Computed values

crystal  symmetry  theory  result
EuPdSi  P213  PBE+U  cell volume V (12 atoms) 276.2 Å³
N4 Rb2 Ti1 W1  I-4  MACE-MPA-0 (machine-learned potential)  cell volume V 305.4 Å³; number of atoms in the cell 16; volume per atom 19.09 Å³
Mg4 Se1 Te3  I-42m  r²SCAN  cell volume V 508.0 Å³; number of formula units Z 2
SrO2  P42/mnm  r²SCAN  cell volume V 91.52 Å³; number of formula units Z 2
Cd1 Cu3 Ga1 Mg1  P63mc  r²SCAN  cell volume V (Z = 2) 174.9 Å³; volume per atom 14.58 Å³
Ge3 Ir1 Yb1  I4mm  r²SCAN  cell volume V 190.9 Å³; number of atoms in the cell 10
Ag2 As2 Ce1  P-3m1  GGA-PBE  cell volume V (Z = 1) 111.9 Å³; volume per atom 22.39 Å³
Mo1 Nb2 S8 Zr1  P3m1  r2SCAN+D3(BJ)  cell volume V 238.6 Å³; number of atoms in the cell 12